LuYN2 (R-3m)
functional: r2SCAN meta-GGA
E above hull: 8 meV per atom
cohesive energy Ec: 6.51 eV/atom
volumetric mass density: 8.68 g/cm³

FeGa2O4 (I41/amd)
functional: r2SCAN+U
formation energy: -2.0 eV/atom

Sm4GaSbS9 (Aea2), on the r2SCAN structure
functional: PBE0
remark: 4f levels left out
theoretical energy gap: 3.8 eV
lab value: optical gap 2.23 eV (orthorhombic)

cubic Laves phase ZrCo₂, biaxial ε∥ = +0.5%, (001) plane
functional: HSE12
theoretical energy gap: 0.0 eV

Pd₂InBi (P4/mmm)
functional: r2SCAN meta-GGA
mean Pd Bader volume: 19.1 Å³
mean In Bader volume: 16.1 Å³
mean Bi Bader volume: 23.9 Å³

Mn2GeSe4 (I-42m)
functional: HSE06 hybrid DFT
theoretical minimum direct band gap: 2.75 eV

Al- or Ga-site Be at the Al₀.₂₅Ga₀.₇₅As-on-GaAs(001) interface, areal density 1.56 × 10¹⁴ cm⁻²
functional: r2SCAN meta-GGA
energy at the Ga site in bulk Al₀.₂₅Ga₀.₇₅As relative to the main interface site: 0.08 eV
energy at the Al site in bulk Al₀.₂₅Ga₀.₇₅As relative to the main interface site: 0.05 eV

C₆Br₄O₆Ru₂ (C2/m)
functional: PBEsol+DMFT
largest screened d-shell local moment in the paramagnetic phase: 0.050 μB
maximum equal-time d-shell moment: 1.402 μB

Cu2Sb-type MnGeAl (P4/nmm)
functional: HSE12
density of states within about 0.2 eV of the Fermi energy: 0.445 states/eV per atom

Ca₂CuO₂F₂ (I4/mmm)
functional: r2SCAN+U
formation energy: -3.0 eV/atom

GaAl3As2PSb (Pm), -1% biaxial strain in the (001) plane
functional: PET-OMAD-S (machine-learned potential)
lowest ω_opt(Γ) (< 0 if imaginary): 47.41 cm-1

Ba2MgP2 (Ibam)
functional: r2SCAN+rVV10
E above hull: 0.0 meV per atom
cohesive energy Ec: 3.89 eV/atom
volumetric mass density: 4.04 g/cm³